First-principles data

MACE-MPA-0 (machine-learned potential) predicts that LaAuSn [P63/mmc] has a unit cell volume (6 atoms) of 161.6 Å³.
DFT-HSE06 gives TaSiO4 [C2/m] a unit cell volume of 230.9 Å³ and a number of atoms in the cell of 24.
MACE-MPA-0 (machine-learned potential) predicts that HfCoSi [Pnma, No. 62] has a unit cell volume of 174.2 Å³, a number of formula units Z of 4 and a volume per atom of 14.51 Å³.
mBEEF predicts that Ir2PtPd [P4/mmm, No. 123] has a unit cell volume of 56.14 Å³, a number of atoms in the cell of 4 and a volume per atom of 14.04 Å³.
r²SCAN+rVV10 predicts that Ru5Ni [P-6m2, No. 187] has a unit cell volume of 77.91 Å³ and a number of formula units Z of 1.
GFN1-xTB (tight binding) gives InGa3As4 [Amm2] a unit cell volume of 389.4 Å³ and a number of atoms in the cell of 16.
DFT-r2SCAN predicts that GaB4As5 [I-4, No. 82] has a unit cell volume of 304.6 Å³, a number of atoms in the cell of 20 and a volume per atom of 15.23 Å³.
r²SCAN+D3(BJ) predicts that BaScO2I [Cmcm] has a unit cell volume of 480.2 Å³ and a number of atoms in the cell of 20.
DFT-r2SCAN predicts that NdPd3Si2 [Imma, No. 74] has a unit cell volume (Z = 4) of 409.4 Å³.
OFR2 gives TaRu2 [Cmmm] a unit cell volume (Z = 4) of 177.8 Å³.
DFT-r2SCAN gives Fe4Pd15Te [P4/mmm, No. 123] a unit cell volume of 297.4 Å³ and a number of atoms in the cell of 20.
DFT-PBEsol predicts that HgZn6Se7 [R3m, No. 160] has a unit cell volume (hexagonal axes) of 974.5 Å³, a number of atoms in the cell of 42 and a volume per atom of 23.20 Å³.
MACE-MPA-0 (machine-learned potential) gives Ga3BN3As [P3m1, No. 156] a unit cell volume of 106.2 Å³ and a number of atoms in the cell of 8.
r²SCAN+rVV10 gives VAuSb [P4/nmm, No. 129] a unit cell volume of 115.2 Å³ and a number of formula units Z of 2.
DFT-HSE06 predicts that LaCu2BiO2Se2 [P4mm, No. 99] has a unit cell volume of 142.2 Å³ and a number of formula units Z of 1.
DFT (LDA) gives K3Ag3P2 [R-3m] a unit cell volume (hexagonal axes, Z = 3) of 582.8 Å³ and a volume per atom of 24.28 Å³.